Computed values

HSE06 hybrid DFT run on Cu2HgSiSe3S (Cm, #8), (11-1) surface, terminated by half a plane of Hg over Se, from the bulk band edges finished: surface ionization energy = 5.34 eV
PBEsol+DMFT run on Co3AgCu4 (Pmm2, #25), lattice parameters set to Pt3AgCu4 values finished: calculated band gap = 0.00 eV
r2SCAN meta-GGA run on TaNi5Pt6 (Cmmm) finished: EFG V_zz (Ta) = -7.65 ×10²¹ V/m², η of the EFG at Ta = 0.74, size of the Ta NMR quadrupolar coupling C_Q = 586 MHz, highest NQR transition frequency for Ta = 118 MHz
r2SCAN meta-GGA run on ZrCuAl5 (P4/mmm) finished: shear modulus = 49.0 GPa, E = 127 GPa, Poisson's ratio ν = 0.29, theoretical density = 4.14 g/cm³, bulk modulus B = 101 GPa, universal anisotropy index (5G_V/G_R + K_V/K_R − 6) = 0.87
r2SCAN meta-GGA run on ordered Cd0.4Zn0.6S0.4Te0.6 (R3m, #160), biaxially strained by -1% in the (0001) plane finished: E(ε) − E(0) = 1.903 meV/atom, average in-plane stress (tensile positive) = -1.000 GPa
r2SCAN+D3(BJ)-ATM run on Al2Ga2SiO8 (C2/m, #12) finished: average high-frequency dielectric constant = 3.179, long-wavelength index of refraction (isotropic average) = 1.783
r2SCAN meta-GGA run on BaAg6Sb2 (P4/mmm, #123) finished: volume-normalised absorption cross-section of a small spherical particle in water over 400–700 nm = 16 μm²/μm³, volume-normalised absorption cross-section of a small spherical particle in water over 700–1350 nm = 9.3 μm²/μm³
r2SCAN meta-GGA run on PbGd2Si2S8 (Cc, #9) finished: size of the spin moment per gadolinium atom with spin-orbit interaction included = 6.95 μ_B
r2SCAN meta-GGA run on Bi2Cu(SeO3)4 (P21/c, #14) finished: VB effective density of states at 300 K = 2.5e+20 cm⁻³, ΔE to next VB (same spin) = 0.00 eV, energy distance to the opposite-spin VBM = 0.50 eV
GGA-PBEsol run on Nb5Ag (Cmmm, #65), -1.5% axial strain in the [100] direction finished: frequency of the lowest Γ-point optical mode (negative values denote imaginary frequencies) = 101.1 cm-1
HSE06 with spin–orbit coupling run on Ag2CdGeTe3Se (Cm, #8), conduction electrons finished: S at carrier concentration 1e+18 cm⁻³ and T = 600 K = -316 uV/K, S at carrier concentration 1e+19 cm⁻³ and T = 600 K = -167 uV/K, S at carrier concentration 1e+20 cm⁻³ and T = 600 K = -98 uV/K
r2SCAN+rVV10 run on Si0.88Al0.12O1.03N0.61 glass (remark: a learned potential made the glass) finished: average Z*(Al) = 2.75 e, average Z*(N) = -2.14 e, average Z*(O) = -1.80 e, average Z*(Si) = 3.21 e